Simulation summary

With r2SCAN+rVV10, we obtain for SrPuI6 [C2/c] a formation energy of -1.40 eV per atom. Calculations on a neutral Al-site vacancy (V_Al) (site 3 of 3) in Al3W [Pmm2] (periodic cell with 32 atoms) with r2SCAN+SOC yield a DOS within ~0.4 eV of E_F of 0.348 states/eV per atom. Calculations on Ga2Co3La [P6/mmm] with DFT (r2SCAN) yield a net magnetization of 0.00 μB per atom. With r2SCAN with HSE06 band edges, we obtain for an O-site vacancy (V_O) in Ta2Sr4O9 [P63/m] (Wyckoff position 12i (0.08, 0.35, 0.6)) a no. of unpaired e⁻ (charge +2) of 0.00, a no. of unpaired e⁻ (charge +1) of 1, a no. of unpaired e⁻ (charge 0) of 0.00, a no. of unpaired e⁻ (charge -1) of 1 and a no. of unpaired e⁻ (charge -2) of 0.00. With DFT (r2SCAN), we obtain for LaB2C2 [I4/mcm] (lattice fixed to that of YB2C2) a room-temperature resistivity of 10.7 μΩ·cm. With DFT (r2SCAN), we obtain for MoZnN2(0001) surface [P63mc] (terminated by Zn over N and, on the other side, terminated by N over Mo) a γ_avg of 2.26 J/m2 and a mean direction-averaged surface stress (tensile positive) of 1.1 N/m. With r2SCAN+SOC, we obtain for RhAuMg2 [Fm-3m] a cell volume per atom of 15.7 Å³ per atom. Calculations on AlWO4(20-1) covered by Nb5Se4(110) with r2SCAN+rVV10 (remark: this method failed a lab check: work of separation) yield an interface separation energy of 0.857 J/m2. Calculations on ordered BaSe0.5S0.5 [R-3m] (temperature: 300 K) with r2SCAN+rVV10 yield a third- to second-order force ratio F_3/F_2 in percent at classical thermal displacements of 19, a 4ph percentage of the scattering rate of heat-carrying modes of 9 and a coherence contribution to lattice thermal conductivity in percent of 1. Calculations on KErTe2(0001) covered by Y3Ge4(001) with r2SCAN+rVV10 (remark: this method failed a lab check: work of separation) yield an interface separation energy of 0.32 J/m2. With PBEsol+D3(BJ), we obtain for Mg2BaP2 [P-3m1] (remark: doubtful: it includes the strain energy of another functional's geometry) an energy difference ΔE with respect to the I4/mmm phase of -28.39 meV per atom. With rVV10, we obtain for PdTeSe [P21/c] (under uniaxial strain of -0.8% in the [010] direction) a DOS within ~0.4 eV of E_F of 0.574 states/eV per atom, a strain energy of 0.273 meV per atom and a uniaxial stress (+ tensile, − compressive) of -0.421 GPa. Calculations on BiMnTeO6 [P21/c] with r2SCAN+U yield an elastic stiffness C11 of 244 GPa, an elastic stiffness C12 of 103 GPa, an elastic stiffness C13 of 79.2 GPa, an elastic stiffness C22 of 203 GPa, an elastic stiffness C23 of 62.8 GPa and an elastic stiffness C33 of 142 GPa. Calculations on C21H14N4 [P-1] with r2SCAN+rVV10 shifted to the HSE06 gap yield a 589 nm refractive index along an indicatrix axis inclined at 49° to a of 1.63, a 589 nm refractive index for polarization 23° off the c-axis of 1.79 and a n (λ = 589 nm, E at 40° to b) of 1.92. With r2SCAN+rVV10, we obtain for the (01-1) surface of C18H10N4O4Zn [P-1] (ending in H (out of OH) over H (out of ZnCH), C, C, H, half a plane of C, N, ZnC (out of ZnCH), C, O (out of OH) and N) an outward shift δz of outer H atoms with respect to mid-slab of -0.06 angstrom. Calculations on Cu4Sc3Y [P4/mmm] with hybrid DFT (HSE06) yield a DOS within ~0.4 eV of E_F of 0.549 states/eV per atom. Calculations on Ni3Mn2 [I4/mmm] with DFT (r2SCAN) (remark: not the ground state) yield a DOS within ~0.2 eV of E_F of 0.661 states/eV per atom, a spin polarisation of the electronic states near the Fermi level of -54.79 % and a max. atomic spin moment m_s of 3.753 μ_B. Calculations on WCa2N3 [P-1] (temperature: 600 K) with DFT (r2SCAN) yield a lattice thermal conductivity (k_L) of 1.8 W/(m·K), a lattice thermal conductivity without isotope scattering of 1.8 W/(m·K), a κ_lat (grain size 100 nm) of 1.6 W/(m·K), a phonon thermal diffusivity D_ph of 0.70 mm²/s, a C_V of 2.52 MJ/(m³ K) and a heat-capacity-weighted mean anharmonic linewidth relative to frequency (%) of 7.2. With DFT (r2SCAN), we obtain for AgBi3O2(PO4)2 [P1] a shear modulus of 27.1 GPa, a Young's modulus E of 70.7 GPa, a Poisson's ratio of 0.30, a D_calc of 7.03 g/cm3, a bulk modulus (K) of 56.7 GPa and a universal elastic anisotropy (A_U) of 2.3. Calculations on Co4Hf2ScSi4 [Immm] with DFT (r2SCAN) yield a shear modulus of 116 GPa, a Young's modulus E of 286 GPa, a Poisson's ratio of 0.23, a D_calc of 8.19 g/cm3, a bulk modulus (K) of 176 GPa and a universal elastic anisotropy (A_U) of 0.14. With DFT (r2SCAN), we obtain for Hf2TaNi [P4/mmm] (remark: doubtful) a ρλ figure of merit for basal-plane transport of 11.93 10⁻¹⁶ Ω m². Calculations on Au3Cu3Pd [R-3] with DFT (r2SCAN) yield a D(E_F) with spin-orbit interaction of 0.30 per eV per atom. With DFT (r2SCAN), we obtain for Co3YO6 [C2/c] a net magnetization of 0.00 μB per atom. Measurements on Na2S (Fm-3m) find a = 6.526 Å (antifluorite). With LAK, we obtain for antifluorite sodium sulfide [Fm-3m] an a of 6.466 angstrom.